Tl₃CdNi₂F₉ (thallium cadmium nickel fluoride) [#164] was studied in r2SCAN+U, where its formation energy equals -2.21 eV atom⁻¹. Within r2SCAN+rVV10 shifted to the HSE06 gap, InF₄ (indium fluoride) [#12] is found to have a n (λ = 589 nm, E at 32° to c) of 1.39, a nb(589 nm) of 1.41 and a n(589 nm) at 23° from the a axis of 1.50. Lu₃BiO₃ (lutetium bismuth oxide) [#12] was studied in r2SCAN + spin-orbit coupling (remark: The undoped crystal's own electrons and holes change the coefficient by 10 μV/K or more up to 10¹⁸ per cm³ at 300 K, up to 10¹⁹ at 600 K and up to 10²⁰ at 900 K, and the second set's often at heavier doping and lower temperature too. Those values hang on the gap, and on giving electrons and holes the same relaxation time. r2SCAN usually makes a gap too narrow. HSE06 gives these bands a gap of 0.48 eV), where its intrinsic Seebeck coefficient along the direction of highest electrical conductivity at room temperature equals 505 μV/K, its intrinsic Seebeck coefficient along the direction of highest electrical conductivity at 600 K equals 298 μV/K, its intrinsic Seebeck coefficient along the direction of highest electrical conductivity at 900 K equals 235 μV/K, its undoped Seebeck coefficient along the second-best conducting direction at room temperature equals -178 μV/K, its undoped Seebeck coefficient along the second-best conducting direction at 600 K equals -123 μV/K and its undoped Seebeck coefficient along the second-best conducting direction at 900 K equals -102 μV/K. Pm-3m FeCo(110) on Fm-3m NaCl(110), fit 2 was studied in r2SCAN+rVV10, where its minimum interfacial distance equals 2.86 Å and its interface dipole equals 1.91 eV. Y₂RhIr₄B₄ (yttrium rhodium iridium boride) [#69] was studied in r²SCAN, where its zz component of the Y electric-field-gradient tensor in its principal axis system equals -6.74 ×10²¹ V/m², its asymmetry parameter of the electric field gradient at Y equals 0.98, its asymmetry parameter of the electric field gradient at Rh equals 0.95, its zz component of the B electric-field-gradient tensor in its principal axis system equals 0.87 ×10²¹ V/m² and its asymmetry parameter of the electric field gradient at B equals 0.61. C₆H₆MnO₆S [#62] was studied in r2SCAN+rVV10, where its Néel temperature equals 23 K, its mean-field ordering temperature equals 34 K, its paramagnetic Curie temperature θp equals -34 K, its magnon energy bandwidth equals 3.5 meV and its maximum magnon velocity v_max equals 1.8 km s⁻¹. Within r²SCAN, Rh3Zn8 [C2/m] is found to have a g(EF) of 0.36 per eV per atom. In experiments on Sn2SiS4 (monoclinic, P21/c), the density is 3.869 g/cm³ (X-ray density). Within r2SCAN+rVV10, Sn2SiS4 [P21/m] is found to have a ρ_calc of 3.87 g/cm3. Within r²SCAN, the Pd-Pt compound PdPt₂ [#139] is found to have a reflectance at 450 nm of 70 %, a reflectance at 550 nm of 76 %, a reflectance at 633 nm of 79 % and a reflectance at 650 nm of 79 %. C₅H₆AuCl₂N₁₁ [#2] was studied in r2SCAN+rVV10, where its electron occupation of the 5d subshell per gold atom equals 9.0, its gold 5d band centre (filled states only, valence band top at zero) equals -4.28 eV, its electron occupation of the 2p subshell per carbon atom equals 2.7, its carbon 2p band centre (filled states only, valence band top at zero) equals -5.65 eV, its electron occupation of the 2p subshell per nitrogen atom equals 3.1 and its nitrogen 2p band centre (filled states only, valence band top at zero) equals -4.84 eV. Within HSE06, double perovskite NbYBa₂O₆ (110) (2 O termination above Ba₂YNbO₂, from the bulk band edges) is found to have a CBM depth below vacuum of 2.07 eV. Y₃AlN (yttrium aluminum nitride) [#221] was studied in r²SCAN, where its ρ_calc equals 4.713 g/cm3, its mean distance to the closest neighbouring atom equals 2.582 Å, its unit-cell parameter a equals 4.768 Å and its average Y-site bond length (2 nearest neighbors) equals 2.384 Å. Within r2SCAN+rVV10, MgPd₂Te₆ (magnesium palladium telluride) [#148] is found to have a formation energy of -0.39 eV atom⁻¹. Within r2SCAN+rVV10, Tl5I3Br2 [C2/m] is found to have a zz component of the Br electric-field-gradient tensor in its principal axis system of -2.07 ×10²¹ V/m², an asymmetry parameter of the electric field gradient at Br of 0.10, a magnitude of e²qQ/h at the Br site of 15.5 MHz and a maximum bromine nuclear quadrupole resonance (NQR) frequency of 7.75 MHz. La3Pt8Au [R3m] was studied in r²SCAN, where its rigidity modulus equals 57.1 GPa, its E-modulus equals 152 GPa, its Poisson ratio equals 0.33, its ρ_calc equals 15.5 g/cm3, its incompressibility K equals 153 GPa and its universal anisotropy factor AU equals 0.25. Within r2SCAN+rVV10, MgLiCs₂AsTe [#11] is found to have a ρ_calc of 4.30 g/cm3, a decomposition energy (negative if stable) of 37 meV atom⁻¹ and a cohesive energy (E_coh) of 2.79 eV atom⁻¹. In₂GeF₆ [#12] was studied in PBEsol, where its hole conductivity effective mass (directional harmonic mean) equals 1.017 m0 and its median optical excitation energy equals 4.936 eV. Sc₃CBi [#63] was studied in r²SCAN, where its Fermi-level density of states g(EF) in the presence of SOC equals 0.63 per eV per atom. N-type conduction in InSe₂ (indium selenide) [#12] was studied in r2SCAN + spin-orbit coupling (remark: The undoped crystal's own electrons and holes change the coefficient by 10 μV/K or more up to 10¹⁸ per cm³ at 600 K and up to 10¹⁹ at 900 K, and the second set's often at heavier doping and lower temperature too. Those values hang on the gap, and on giving electrons and holes the same relaxation time. r2SCAN usually makes a gap too narrow. HSE06 gives these bands a gap of 0.87 eV), where its peak thermoelectric power factor per relaxation time at room temperature for a thermopower magnitude of 100 μV/K or more equals 2.1 ×10¹⁰ W/(m K² s). Within optB88-vdW, AlGaInBAs₂N₂ [#1] (remark: doubtful: it includes the strain energy of another functional's geometry) is found to have an energy of mixing ΔE_mix (reference states: InGaAlBAs₄ and InGaAlBN₄, both in space group I-4) of 135.2 meV atom⁻¹. Within r²SCAN, the V-Zn-Ga compound VZnGa₂ [#119] is found to have a local magnetic moment on V of 1.05 μB. Experiment gives SrSO4 (Pnma) a formation enthalpy of -1459 kJ/mol, or -2.5203 eV/atom (celestine, 298 K). Within r²SCAN, celestine (SrSO4) [Pnma] is found to have a formation energy of -2.40 eV atom⁻¹. Within r2SCAN+rVV10 shifted to the HSE06 gap, TlYIn₂Br₆ (thallium yttrium indium bromide) [#146] is found to have a direct-transition absorption onset at α = 1 × 10⁴ cm⁻¹ of 3.65 eV, a calculated absorption onset relative to the band gap of 0.09 eV, a direct-transition absorption onset at α = 10 × 10⁴ cm⁻¹ of 3.90 eV, a 589 nm absorption coefficient due to k-conserving transitions of 0.00 per μm and an ideal solar cell efficiency η (thickness L = 0.5 μm, direct absorption) of 0.7 %. Within r²SCAN, the (001) surface of AcFeNiGe2 [I-4m2] is found to have a work function of 2.27 eV.